Calculated properties

| Compound | Symmetry | Functional | Result |
|---|---|---|---|
| Sc2FeZn | P4/mmm | r2SCAN | states at the Fermi level per eV per atom of its element (Sc 3d) 0.78; states at the Fermi level per eV per atom of its element (Fe 3d) 1.32; states at the Fermi level per eV per atom of its element (Zn 3d) 0.014 |
| CoNb4C2S4 | P2/m | r2SCAN | states at the Fermi level per eV per atom of its element (Co 3d) 0.68; states at the Fermi level per eV per atom of its element (Nb 4d) 0.36; states at the Fermi level per eV per atom of its element (C 2p) 0.064; states at the Fermi level per eV per atom of its element (S 3p) 0.15 |
| Ca2MnGa3 | Cmcm | r2SCAN | states at the Fermi level per eV per atom of its element (Ca 3d) 0.27; states at the Fermi level per eV per atom of its element (Mn 3d) 0.31; states at the Fermi level per eV per atom of its element (Ga 4s) 0.037; states at the Fermi level per eV per atom of its element (Ga 4p) 0.25 |
| Zr4Co2AsP | Pm | r2SCAN | states at the Fermi level per eV per atom of its element (Zr 4d) 0.72; states at the Fermi level per eV per atom of its element (Co 3d) 0.71; states at the Fermi level per eV per atom of its element (As 4s) 0.012; states at the Fermi level per eV per atom of its element (As 4p) 0.16; states at the Fermi level per eV per atom of its element (P 3p) 0.14 |
| Sc2Co21B6 | Fm-3m | r2SCAN | states at the Fermi level per eV per atom of its element (Sc 3d) 0.22; states at the Fermi level per eV per atom of its element (Co 3d) 1.00; states at the Fermi level per eV per atom of its element (B 2p) 0.22 |
| Ti6V7 | R-3m | r2SCAN | states at the Fermi level per eV per atom of its element (Ti 3d) 1.66; states at the Fermi level per eV per atom of its element (V 3d) 1.30 |
| Pd4AgGa | Cmmm | r2SCAN | states at the Fermi level per eV per atom of its element (Pd 4d) 0.30; states at the Fermi level per eV per atom of its element (Ag 4d) 0.068; states at the Fermi level per eV per atom of its element (Ga 4s) 0.099; states at the Fermi level per eV per atom of its element (Ga 4p) 0.26 |
| Hf2ZrRu3 | P-3m1 | r2SCAN | states at the Fermi level per eV per atom of its element (Hf 5d) 0.14; states at the Fermi level per eV per atom of its element (Zr 4d) 0.18; states at the Fermi level per eV per atom of its element (Ru 4d) 0.12 |
| Sc3PtSi3 | C2/m | r2SCAN | states at the Fermi level per eV per atom of its element (Sc 3d) 0.61; states at the Fermi level per eV per atom of its element (Pt 5d) 0.20; states at the Fermi level per eV per atom of its element (Si 3p) 0.19 |
| cubic Laves phase NdIr2 | - | r2SCAN | states at the Fermi level per eV per atom of its element (Nd 5d) 0.29; states at the Fermi level per eV per atom of its element (Ir 5d) 0.40 |
| Mg4Ag2Au | R-3m | r2SCAN | states at the Fermi level per eV per atom of its element (Ag 4d) 0.017; states at the Fermi level per eV per atom of its element (Au 5d) 0.037 |
| Mg3Pd4Zn | I4/mmm | r2SCAN | states at the Fermi level per eV per atom of its element (Pd 4d) 0.16; states at the Fermi level per eV per atom of its element (Zn 3d) 0.006 |
| CuMnHfS4 | Imma | r2SCAN | states at the Fermi level per eV per atom of its element (Cu 3d) 0.074; states at the Fermi level per eV per atom of its element (Mn 3d) 0.14; states at the Fermi level per eV per atom of its element (Hf 5d) 0.042; states at the Fermi level per eV per atom of its element (S 3p) 0.075 |
| ZrCu2Cd | Fm-3m | r2SCAN | states at the Fermi level per eV per atom of its element (Zr 4d) 0.82; states at the Fermi level per eV per atom of its element (Cu 3d) 0.088; states at the Fermi level per eV per atom of its element (Cd 4d) 0.013 |
| BaPtAgSn2 | P4/nmm | r2SCAN | states at the Fermi level per eV per atom of its element (Ba 5d) 0.50; states at the Fermi level per eV per atom of its element (Pt 5d) 0.25; states at the Fermi level per eV per atom of its element (Ag 4d) 0.073; states at the Fermi level per eV per atom of its element (Sn 5s) 0.039; states at the Fermi level per eV per atom of its element (Sn 5p) 0.59 |
| Sr2Pt4Al3Sn | P-4m2 | r2SCAN | states at the Fermi level per eV per atom of its element (Sr 4d) 0.41; states at the Fermi level per eV per atom of its element (Pt 5d) 0.27; states at the Fermi level per eV per atom of its element (Al 3p) 0.39; states at the Fermi level per eV per atom of its element (Sn 5s) 0.035; states at the Fermi level per eV per atom of its element (Sn 5p) 0.61 |
| Li2CuP | P6_3/mmc | r2SCAN | states at the Fermi level per eV per atom of its element (Cu 3d) 0.077; states at the Fermi level per eV per atom of its element (P 3p) 0.17 |
| Mg3Pd13 | Amm2 | r2SCAN | states at the Fermi level per eV per atom of its element (Pd 4d) 0.95 |
| BaPtGe2 | Cmcm | r2SCAN | states at the Fermi level per eV per atom of its element (Ba 5d) 0.49; states at the Fermi level per eV per atom of its element (Pt 5d) 0.36; states at the Fermi level per eV per atom of its element (Ge 4s) 0.063; states at the Fermi level per eV per atom of its element (Ge 4p) 0.49 |
| Y2FePt3Ge4 | P-4m2 | r2SCAN | states at the Fermi level per eV per atom of its element (Y 4d) 0.52; states at the Fermi level per eV per atom of its element (Fe 3d) 1.14; states at the Fermi level per eV per atom of its element (Pt 5d) 0.22; states at the Fermi level per eV per atom of its element (Ge 4s) 0.045; states at the Fermi level per eV per atom of its element (Ge 4p) 0.27 |
| Y3Bi2S | P-3m1 | r2SCAN+rVV10 | states at the Fermi level per eV per atom of its element (Y 4d) 0.45; states at the Fermi level per eV per atom of its element (Bi 6s) 0.005; states at the Fermi level per eV per atom of its element (Bi 6p) 0.11; states at the Fermi level per eV per atom of its element (S 3p) 0.048 |
| Zr6ZnTe2 | P-62m | r2SCAN | states at the Fermi level per eV per atom of its element (Zr 4d) 0.53; states at the Fermi level per eV per atom of its element (Zn 3d) 0.017; states at the Fermi level per eV per atom of its element (Te 5s) 0.003; states at the Fermi level per eV per atom of its element (Te 5p) 0.055 |
| La3CBi | Pnma | r2SCAN+rVV10 | states at the Fermi level per eV per atom of its element (La 5d) 0.45; states at the Fermi level per eV per atom of its element (La 4f) 0.038; states at the Fermi level per eV per atom of its element (C 2p) 0.070; states at the Fermi level per eV per atom of its element (Bi 6s) 0.005; states at the Fermi level per eV per atom of its element (Bi 6p) 0.089 |
| hexagonal Laves phase FeBe2 | - | r2SCAN | states at the Fermi level per eV per atom of its element (Fe 3d) 0.47 |
| Zr2ZnSi | Amm2 | r2SCAN | states at the Fermi level per eV per atom of its element (Zr 4d) 0.97; states at the Fermi level per eV per atom of its element (Zn 3d) 0.026; states at the Fermi level per eV per atom of its element (Si 3p) 0.056 |
| CeCu5Sn | Pnma | r2SCAN | states at the Fermi level per eV per atom of its element (Ce 5d) 0.52; states at the Fermi level per eV per atom of its element (Ce 4f) 1.15; states at the Fermi level per eV per atom of its element (Cu 3d) 0.063; states at the Fermi level per eV per atom of its element (Sn 5s) 0.019; states at the Fermi level per eV per atom of its element (Sn 5p) 0.23 |
| Sc6CoP2 | P-62m | r2SCAN | states at the Fermi level per eV per atom of its element (Sc 3d) 0.61; states at the Fermi level per eV per atom of its element (Co 3d) 0.26; states at the Fermi level per eV per atom of its element (P 3p) 0.049 |
| CaLaPt2In4 | Amm2 | r2SCAN | states at the Fermi level per eV per atom of its element (Ca 3d) 0.33; states at the Fermi level per eV per atom of its element (La 5d) 0.85; states at the Fermi level per eV per atom of its element (La 4f) 0.077; states at the Fermi level per eV per atom of its element (Pt 5d) 0.16; states at the Fermi level per eV per atom of its element (In 5s) 0.062; states at the Fermi level per eV per atom of its element (In 5p) 0.44 |
| DyAu2Si2 | I4/mmm | r2SCAN | states at the Fermi level per eV per atom of its element (Dy 5d) 0.37; states at the Fermi level per eV per atom of its element (Au 5d) 0.074; states at the Fermi level per eV per atom of its element (Si 3p) 0.21 |
| Sc3CoGa5 | P-62m | r2SCAN | states at the Fermi level per eV per atom of its element (Sc 3d) 0.40; states at the Fermi level per eV per atom of its element (Co 3d) 0.51; states at the Fermi level per eV per atom of its element (Ga 4s) 0.017; states at the Fermi level per eV per atom of its element (Ga 4p) 0.18 |
| Sr2RhPt3Ge4 | P-4m2 | r2SCAN | states at the Fermi level per eV per atom of its element (Sr 4d) 0.38; states at the Fermi level per eV per atom of its element (Rh 4d) 0.78; states at the Fermi level per eV per atom of its element (Pt 5d) 0.30; states at the Fermi level per eV per atom of its element (Ge 4s) 0.042; states at the Fermi level per eV per atom of its element (Ge 4p) 0.39 |
| Ba7InSb2O2 | I4/mmm | r2SCAN+rVV10 | states at the Fermi level per eV per atom of its element (Ba 5d) 0.10; states at the Fermi level per eV per atom of its element (In 5s) 0.004; states at the Fermi level per eV per atom of its element (In 5p) 0.54; states at the Fermi level per eV per atom of its element (Sb 5s) 0.002; states at the Fermi level per eV per atom of its element (Sb 5p) 0.028; states at the Fermi level per eV per atom of its element (O 2p) 0.001 |